Calculated properties

compound	theory	remark	result	observed
Im-3m Fe(111) on Fd-3m Si(111)	r2SCAN+rVV10 with HSE06 band edges	this method failed a lab check: a barrier's change between two metals on one substrate	Schottky barrier height for electrons 0.23 eV; Schottky barrier height for holes 0.89 eV	Fe on Si: Schottky barrier for electrons = 0.65 eV (300 K, n-type)
Si(110)/CaSi interface, with Se segregation	r2SCAN with HSE06 band edges	this method failed its lab check	Schottky barrier height for electrons 0.70 eV; Schottky barrier height for holes 0.42 eV	-
AlN(0001)/Fe3Sn interface	r2SCAN with HSE06 band edges	this method failed its lab check	Schottky barrier height for electrons 2.64 eV; Schottky barrier height for holes 2.97 eV	-
Co2B(101) [I4/mcm] deposited on Si(110) [Fd-3m]	r2SCAN+rVV10 with HSE06 band edges	this method failed a lab check: a barrier's change between two metals on one substrate	Schottky barrier height for electrons 0.65 eV; Schottky barrier height for holes 0.47 eV	-
diamond(111)/RhTe interface	r2SCAN with HSE06 band edges	this method failed its lab check	Schottky barrier height for electrons 4.02 eV; Schottky barrier height for holes 1.28 eV	-
Ti(0001) [P6_3/mmc] deposited on CdZnTe2(100) [P-4m2] [zincblende (110)]	r2SCAN+rVV10 with HSE06 band edges	this method failed a lab check: a barrier's change between two metals on one substrate	Schottky barrier height for electrons 0.834 eV; Schottky barrier height for holes 0.695 eV	-
SnS2 monolayer in contact with RhTe2	r2SCAN+rVV10 with HSE06 band edges	this method failed a lab check: a barrier's change between two contacts, against spectra	Schottky barrier height for electrons 0.300 eV; Schottky barrier height for holes 2.16 eV	-
Si(110)/Y3Si5 interface, with Ga segregation	r2SCAN with HSE06 band edges	this method failed its lab check	Schottky barrier height for electrons 0.62 eV; Schottky barrier height for holes 0.50 eV	-
Pd2B(110) [Pnnm] deposited on V2O5(001) [P2_1/m]	r2SCAN+rVV10 with HSE06 band edges	this method failed a lab check: a barrier's change between two metals on one substrate	Schottky barrier height for electrons 0.35 eV; Schottky barrier height for holes 2.48 eV	-
P-6m2 WN(0001) on Fm-3m Na2Te(111), fit 2	r2SCAN+rVV10 with HSE06 band edges	this method failed a lab check: a barrier's change between two metals on one substrate	Schottky barrier height for electrons 0.0386 eV; Schottky barrier height for holes 2.68 eV	-
R-3m Ti5Al2C3(0001) on P63mc AlN(10-10), fit 4	r2SCAN+rVV10 with HSE06 band edges	this method failed a lab check: a barrier's change between two metals on one substrate	Schottky barrier height for electrons 2.34 eV; Schottky barrier height for holes 3.30 eV	-
ThSe(100) [Fm-3m] deposited on Si(100) [Fd-3m]	r2SCAN+rVV10 with HSE06 band edges	this method failed a lab check: a barrier's change between two metals on one substrate	Schottky barrier height for electrons 0.58 eV; Schottky barrier height for holes 0.53 eV	-
MgB2(0001) [P6/mmm] deposited on CuScO2(11-22) [P6_3/mmc]	r2SCAN+rVV10 with HSE06 band edges	this method failed a lab check: a barrier's change between two metals on one substrate	Schottky barrier height for electrons 2.44 eV; Schottky barrier height for holes 1.21 eV	-
VGe2 on Si(111)	r2SCAN with HSE06 band edges	-	Schottky barrier height for electrons 0.50 eV; Schottky barrier height for holes 0.62 eV	-
Si(111)/Zr3Si2 interface	r2SCAN with HSE06 band edges	-	Schottky barrier height for electrons 0.452 eV; Schottky barrier height for holes 0.667 eV	-
I4/mcm TiSb2(101) on P21/c ZrO2(110), fit 2	r2SCAN+rVV10 with HSE06 band edges	this method failed a lab check: a barrier's change between two metals on one substrate	Schottky barrier height for electrons 1.06 eV; Schottky barrier height for holes 4.14 eV	-
NiMnSb(110) [F-43m] deposited on CdCN2(01-12) [R-3m]	r2SCAN+rVV10 with HSE06 band edges	this method failed a lab check: a barrier's change between two metals on one substrate	Schottky barrier height for electrons 1.65 eV; Schottky barrier height for holes 1.94 eV	-
Im-3m Fe(111) on R-3m MgAl2Se4(0001)	r2SCAN+rVV10 with HSE06 band edges	this method failed a lab check: a barrier's change between two metals on one substrate	Schottky barrier height for electrons 0.165 eV; Schottky barrier height for holes 1.79 eV	-
YRh2 on 6H-SiC(000-1)	r2SCAN with HSE06 band edges	this method failed its lab check	Schottky barrier height for electrons 1.11 eV; Schottky barrier height for holes 1.80 eV	-
AlN(10−10)–Li(110) interface	r2SCAN+rVV10 with HSE06 band edges	-	Schottky barrier height for electrons 2.55 eV	-
Ga2AsP(001)/NiAl interface	r2SCAN with HSE06 band edges	this method failed a lab check: a barrier's change between two contacts on one III–V crystal; this method failed a lab check: a barrier's change between two nitrides or other such compounds on Si or Ge	Schottky barrier height for electrons 1.14 eV; Schottky barrier height for holes 0.67 eV	-
SnO2-terminated BaSnO3(001)–CuZn(110) interface	r2SCAN+rVV10 with HSE06 band edges	-	Schottky barrier height for electrons 0.00 eV	-
Y2SiO5(001)–W(110) interface	r2SCAN+rVV10 with HSE06 band edges	-	Schottky barrier height for electrons 2.98 eV	-
N-terminated diamond(110)/ScNi interface	r2SCAN with HSE06 band edges	this method failed its lab check	Schottky barrier height for electrons 1.19 eV; Schottky barrier height for holes 4.10 eV	-
Be(0001) [P6_3/mmc] deposited on CdS(110) [F-43m]	r2SCAN+rVV10 with HSE06 band edges	this method failed a lab check: a barrier's change between two metals on one substrate	Schottky barrier height for electrons -0.18 eV; Schottky barrier height for holes 2.29 eV	-
Pd(110) [Fm-3m] deposited on Sc2Se3(001) [Fddd]	r2SCAN+rVV10 with HSE06 band edges	this method failed a lab check: a barrier's change between two metals on one substrate	Schottky barrier height for electrons 0.43 eV; Schottky barrier height for holes 0.82 eV	-
amorphous Al0.9Sc0.1O1.5 in contact with GaN	r2SCAN with hybrid band edges	a learned potential made the glass; this method failed a lab check: barrier for electrons	conduction-band offset (Al0.9Sc0.1O1.5 minus GaN) 2.42 eV	-
Fe3Al(111) [Fm-3m] deposited on SrF2(111) [Fm-3m]	r2SCAN+rVV10 with HSE06 band edges	this method failed a lab check: a barrier's change between two metals on one substrate	Schottky barrier height for electrons 2.23 eV; Schottky barrier height for holes 6.84 eV	-
c-BN(001)/GdB2 interface	r2SCAN with HSE06 band edges	this method failed its lab check; 4f levels left out	Schottky barrier height for electrons 2.86 eV; Schottky barrier height for holes 2.92 eV	-
Ga2AsSb(110)/Y3Ge5 interface	r2SCAN with HSE06 band edges	this method failed a lab check: a barrier's change between two contacts on one III–V crystal; this method failed a lab check: a barrier's change between two nitrides or other such compounds on Si or Ge	Schottky barrier height for electrons -0.11 eV; Schottky barrier height for holes 0.52 eV	-
Pm-3m ThTe(100) on Cmc21 Ca3Ti2O7(100)	r2SCAN+rVV10 with HSE06 band edges	this method failed a lab check: a barrier's change between two metals on one substrate	Schottky barrier height for electrons 0.0999 eV; Schottky barrier height for holes 3.93 eV	-
Mo3Si(111) [Pm-3n] deposited on SrZn2P2(0001) [P-3m1]	r2SCAN+rVV10 with HSE06 band edges	this method failed a lab check: a barrier's change between two metals on one substrate	Schottky barrier height for electrons 0.64 eV; Schottky barrier height for holes 0.80 eV	-